## Ca4F6O [P42/nmc, tetragonal]
r²SCAN results
magnetic moment: 0.0 μ_B/atom

## rock-salt BiPu
LDA results
magnetic moment: 2.5 μ_B/atom

## scandium titanium nickel oxide (ScTi2NiO6) [R3, rhombohedral]
MS0 results
magnetic moment: 0.3 μ_B/atom

## O48Pb15PoZr16 [P1, triclinic]
r²SCAN results
magnetic moment: 0.0 μ_B/atom